Computed values

formula; space group; system; theory; result
C4H7N3Se2; P2_1/c; -; r²SCAN+rVV10; energy of formation 0.03 eV per atom
Dy2OS2; P21/c; N on S's site, site 4e at 0.42 0.22 0.47; r²SCAN with HSE06 band edges; "zero phonon line (electron capture at charge 0) 2.48 eV; relaxation energy (electron capture at charge 0) 1.11 eV; mean phonon energy (electron capture at charge 0) 26 meV; lower bound on the Huang Rhys factor (electron capture at charge 0) 43.1; emission peak if radiative (electron capture at charge 0) 1.37 eV"